With r2SCAN meta-GGA, we obtain for orthorhombic Fe1 Mo20 Si42 [#71] a net moment of 0.00 μB/formula unit.
With r2SCAN meta-GGA, we obtain for cubic Fe1 Ni1 [#221] a total magnetic moment of 3.81 μB/formula unit.
Calculations on rhombohedral Ba1 Ca1 P2 [#166] with r2SCAN meta-GGA yield a total spin moment of 0.00 μB/formula unit.
With r2SCAN meta-GGA, we obtain for Sr3SbN [P63/mmc] a magnetic moment of 0.00 μB per formula unit.
Calculations on L10 CoPd with vdW-DF yield a net moment per formula unit of 2.16 μB.
With GGA-PBE, we obtain for hexagonal Fe3 S1 Se2 [#187] (remark: another spin order may be lower) a total spin moment per formula unit of 6.79 μB.
Calculations on orthorhombic Cr1 Ge1 Li1 O4 [#62] with r2SCAN+U yield a magnetic moment per formula unit of 0.00 μB.
Calculations on rhombohedral C3 Th4 [#166] with r2SCAN+D4 (remark: the magnetic order is undecided) yield a total spin moment per formula unit of 0.55 μB.
Calculations on monoclinic Eu1 Mg5 [#12] with HSE12s (remark: another spin order may be lower) yield a total spin moment of 7.41 μB/formula unit.
With r2SCAN meta-GGA, we obtain for rhombohedral Co4 Ir1 Ni2 [#160] (remark: another spin order may be lower) a total spin moment per formula unit of 9.21 μB.
With r2SCAN meta-GGA, we obtain for Y17MnZr6O36 [P1] (remark: the magnetic order is undecided) a net moment of 6.0 μB/formula unit.
With HSEsol, we obtain for monoclinic Hf1 O8 Ti2 V1 [#6] (remark: another spin order may be lower) a total magnetic moment per formula unit of 1.00 μB.
With r2SCAN meta-GGA, we obtain for hexagonal Na1 Nb1 S2 [#194] a total magnetic moment of 0.00 μB/formula unit.
Calculations on rock-salt vanadium(IV) carbide [#225] with r2SCAN meta-GGA yield a net moment of 0.00 μB/formula unit.
With HSE06 hybrid DFT, we obtain for orthorhombic O24 Pb1 Sr8 Zn15 [#25] a net moment of 0.00 μB per formula unit.
Calculations on monoclinic Ir4 Mn1 Ru1 [#10] with DFT-LDA (remark: another spin order may be lower) yield a total spin moment of 1.19 μB per formula unit.
Calculations on triclinic In1 Nb1 Te3 [#2] with r2SCAN+rVV10 (remark: the magnetic order is undecided) yield a magnetic moment of 0.4 μB per formula unit.
With r2SCAN meta-GGA, we obtain for Sc3Mo4 [I4/mmm] a net magnetic moment per formula unit of 0.00 μB.
With r2SCAN meta-GGA, we obtain for Mn2Fe2N [P4/mmm] a magnetic moment of 12.37 μB/formula unit.
With r2SCAN+rVV10, we obtain for Rb2CuTaSe4 [Fddd] a magnetic moment per formula unit of 0.00 μB.
With r2SCAN+U, we obtain for monoclinic Ba2 Co1 F14 Sr1 V2 [#15] a magnetic moment per formula unit of 0.00 μB.
With DFT-LDA, we obtain for tetragonal Au1 Cu1 Pt1 Ti1 [#119] a total magnetic moment per formula unit of 0.00 μB.
Calculations on tetragonal Cl5 N1 Rb2 Tc1 [#139] with r2SCAN+rVV10 yield a net moment of 0.00 μB/formula unit.
Calculations on tetragonal Ni2 Sb2 Ti1 V1 [#122] with r2SCAN meta-GGA (remark: the magnetic order is undecided) yield a net moment of 0.00 μB/formula unit.